DFT (r2SCAN) predicts that Ca2Zr3O8 (calcium zirconium oxide) (#12) has an rms vibrational amplitude of O in the a direction at 298 K of 0.082 Å, an rms displacement of O along the b axis at 298 K of 0.081 Å and an rms thermal displacement of O atoms parallel to c at 298 K of 0.082 Å. hybrid DFT (HSE06) predicts that Pb3MoO6 (lead molybdenum oxide) (#62) has an enthalpy of formation of -1.48 eV atom⁻¹. r2SCAN+rVV10 gives CN2Zn (#122) a shear modulus of 23 GPa and an E of 64 GPa. DFT (r2SCAN) predicts that the (110) surface of BaCaSn3 (Cmce) (ending in Sn over Sn) has a surface energy of 0.66 J/m2. DFT (LDA) predicts that NaIrS2 (sodium iridium sulfide) (#166) has a calculated lowest direct bandgap of 0.474 eV. DFT (r2SCAN) gives Sc2RuIrGa4 (Amm2) an intraband plasma frequency of 4.31 eV, a √⟨v_F²⟩ of 4.43 ×10⁵ m/s, a ρ0λ product of 12.8 ×10⁻¹⁶ Ω m², a minimum unscreened plasma frequency of 3.76 eV, a largest principal value of ωp of 5.13 eV and a product of bulk resistivity and mean free path (ρ0λ) along the optimal axis of 9.47 ×10⁻¹⁶ Ω m². DFT (r2SCAN) predicts that Lu2ZrO5 (lutetium zirconium oxide) (#63) has an average LO phonon energy of 76 meV. DFT (r2SCAN) predicts that a neutral gallium vacancy (V_{Ga}) in DyPtGa2 intermetallic (#63) (Ga-rich chemical potentials) has a ΔEf of 2.09 eV. r2SCAN with HSE06 band edges gives a cerium substitutional on magnesium (Ce_{Mg}) in inverse spinel Ga2MgO4 (#74) (at the allowed chemical potentials that minimize its formation energy) (remark: further charges may be stable) an energy of defect formation with the Fermi level at the gap centre of 1.25 eV. r2SCAN+SOC gives holes in C12H21N2NaS (P-1) (remark: The holes are so heavy that they may hop rather than move in bands, which the calculation assumes) a Seebeck coefficient at 600 K and a carrier concentration of 1e+18 cm⁻³ of 715 uV/K, a Seebeck coefficient at 600 K and a carrier concentration of 1e+19 cm⁻³ of 516 uV/K, a Seebeck coefficient at 600 K and a carrier concentration of 1e+20 cm⁻³ of 316 uV/K and a Seebeck coefficient at 600 K and a carrier concentration of 1e+21 cm⁻³ of 109 uV/K. r2SCAN+rVV10 shifted to the HSE06 gap predicts that AsBr6CuTl (#5) has a n(0) of 2.37, an electronic contribution to the dielectric constant of 5.63, a RI at 589 nm of 2.47, an optical anisotropy Δn in the long-wavelength limit of 0.161, a Δn(589 nm) of 0.302 and a direct absorption edge (α = 1 μm⁻¹) of 1.60 eV. HSE06+SOC predicts that Br2MoO2 (#9) has a σ/τ in the direction of maximum conductivity at zero doping and T = 900 K of 8.3e-05 ×10¹⁸ per Ω m s, a σ2/τ (undoped, 900 K) of 2.7e-05 ×10¹⁸ per Ω m s and an undoped σ/τ along the least conducting axis at 900 K of 2e-05 ×10¹⁸ per Ω m s. DFT (r2SCAN) gives ScZrMo2C3 (Cm) an intraband plasma frequency of 3.48 eV, a √⟨v_F²⟩ of 4.12 ×10⁵ m/s, a ρ0λ product of 17.6 ×10⁻¹⁶ Ω m², a minimum unscreened plasma frequency of 3.30 eV, a largest principal value of ωp of 3.81 eV and a product of bulk resistivity and mean free path (ρ0λ) along the optimal axis of 14.6 ×10⁻¹⁶ Ω m². r2SCAN+rVV10 gives the CuSe2(010) (Pnnm)/Ti2InN(0001) (P63/mmc) interface a separation work of 4.11 J/m2, a shortest nearest-neighbor distance across the interface of 2.44 Å and a work function difference (CuSe2 minus Ti2InN) of 0.41 eV. DFT (r2SCAN) gives NdMgGa intermetallic (#189) a bulk modulus of 59 GPa. PBEsol+SOC gives Sc3Zr3IrTe2 (scandium zirconium iridium telluride) (#189) a temperature coefficient of resistance (TCR) at 300 K of 0.35 % per K, a 77 K resistivity of 17 μΩ·cm, a 8 nm wire resistivity at 300 K along the best of three axes of 52 μΩ·cm, a current-weighted electron mean free path at 300 K of 2.4 nm, a τ_Drude (300 K) of 7.0 fs and a Wiedemann–Franz estimate of κe at T = 300 K of 8.1 W m-1 K-1. r2SCAN+rVV10 predicts that RbAgSnBr4 (P21/m) has an average volume per atom of 32.1 Å³/atom. r2SCAN+rVV10 shifted to the HSE06 gap predicts that Cs3ScBi2 intermetallic (#72) has a refractive index for 589 nm light polarised parallel to the a-axis of 3.84, a refractive index at 589 nm for light polarized along b of 3.30 and a refractive index along the c axis at 589 nm of 3.42. DFT (r2SCAN) predicts that Pd20Au3Ge6 (palladium gold germanide) (#225) has a shear modulus of 25 GPa and an E of 70 GPa. DFT (r2SCAN) gives KCaYCl6 (potassium calcium yttrium chloride) (#163) a bandgap (r2SCAN, SOC not included) of 5.80 eV. DFT (r2SCAN) gives Ta3Mn4Ga intermetallic (#123) a spontaneous magnetization of 0.58 T and a spin polarization ratio at the Fermi level of -19 %. DFT (r2SCAN) gives RhCu8Zn6 intermetallic (#148) an unscreened plasma energy of the conduction electrons of 5.54 eV, a minimum unscreened ħω_p over polarizations of 5.02 eV, an energy of the lowest-lying plasmon of 12.75 eV, a localised surface plasmon Q factor (−ε1/ε2) for 633 nm light of 0.78, an αs (opaque sample) of 29 % and a visible transmittance T_vis at a film thickness of 10 nm of 30 %. r2SCAN+rVV10 gives NaIn2NpCl6 (sodium indium neptunium chloride) (#12) a valence-band effective DOS at 300 K of 1.2e+21 cm^-3, a splitting between the top valence band and the next same-spin band of 0.00 eV and a splitting between the highest spin-up and highest spin-down valence states of 1.64 eV. DFT (r2SCAN) predicts that NiPtCu intermetallic (#107) has a spontaneous magnetization of 0.29 T and a spin polarization ratio at the Fermi level of -60 %.